Calculated properties

LuMgSn [I4/mmm] by r2SCAN+rVV10 -> magnetic moment 0.00 μB/formula unit
chromium vanadium oxide (CrV3O6) [R3] by r2SCAN+U -> total magnetic moment 0.00 μB per formula unit
intermetallic ZnGaPbBi3 [Imm2] by r2SCAN+rVV10 -> net magnetic moment 0.00 μB/formula unit
Cs2MoOF5 [I4mm] by PBEsol (remark: another spin order may be lower) -> magnetic moment 1.00 μB per formula unit
thulium silver silicide (TmAgSi) [P-62m] by r²SCAN (remark: 4f moments left out) -> magnetic moment 0.00 μB per formula unit
Rb2ScAl9C2Se12 [P-4m2] by r²SCAN -> magnetic moment per formula unit 0.00 μB
intermetallic Co2Cu3 [R-3m] by PBEsol (remark: other calculations of this phase find no net moment) -> magnetic moment 3.12 μB per formula unit
lithium niobium oxide (LiNb2O4) [P-3m1] by r²SCAN -> magnetic moment 0.00 μB/formula unit
Tc6RuRh [P-6m2] by r²SCAN -> total magnetic moment per formula unit 0.00 μB
Na3PaPu2N6 [C2/m] by r²SCAN -> net moment per formula unit 0.00 μB
Ca2PbTi2Ta2O12 [P1] by r²SCAN -> magnetic moment 0.00 μB/formula unit
AgAlSi2O6 [C2/c] by PBE -> total magnetic moment 0.00 μB/formula unit
CoTeS [Pmn21] by PBEsol -> magnetic moment 0.23 μB/formula unit
In11Sb3O24 [P1] by r²SCAN -> total spin moment per formula unit 0.00 μB
intermetallic Au2Al3Pb [R-3m] by r²SCAN -> total spin moment 0.00 μB per formula unit
ilmenite CdTiO3 [R-3] by HSE06 -> net magnetic moment 0.00 μB/formula unit
elpasolite Rb2KVF6 by r2SCAN+U (remark: the magnetic order is undecided) -> total spin moment 2.0 μB per formula unit
hafnium vanadium oxide (HfVO4) [Cmmm] by PW91 (remark: other calculations of this phase find no net moment) -> net moment 1.00 μB per formula unit
europium gallium phosphide (Eu3Ga2P4) [C2/c] by r²SCAN -> net magnetic moment per formula unit 21.00 μB
Hg4SeS3 [P-43m] by r²SCAN -> magnetic moment per formula unit 0.00 μB
CuCr2S3Cl [R-3m] by PBE -> net magnetic moment 0.00 μB/formula unit
LiPtAu2O4 [C2/m] by r²SCAN -> magnetic moment 0.00 μB/formula unit
NaZnH3 [Pm-3m] by PBE -> magnetic moment 0.00 μB/formula unit
barium lanthanum manganese oxide (BaLa2MnO5) [I4/mcm] by r2SCAN+U -> total magnetic moment 0.00 μB/formula unit
Cs2CaFe(CN)6 [Fm-3m] by r²SCAN -> net moment per formula unit 0.00 μB
LiCuMgCrO4 [P2/m] by r2SCAN+U (remark: the magnetic order is undecided) -> magnetic moment 0.67 μB/formula unit
Th3P4-type La3S4 by HSE06+D3 -> magnetic moment 0.00 μB/formula unit
iodide sodalite (Na4Al3Si3O12I) by r²SCAN -> total spin moment 0.00 μB per formula unit
Mg2Mo3O8 [P63mc] by r²SCAN -> total spin moment per formula unit 0.00 μB
manganese cobalt silicide (Mn4Co2Si3) [Amm2] by r²SCAN -> net moment per formula unit 14.17 μB
scandium tantalum carbide (ScTa3C4) [Pm-3m] by PBEsol -> total spin moment 0.00 μB/formula unit
orthorhombic Fe2Mo3O12 by r2SCAN+U -> net moment per formula unit 0.00 μB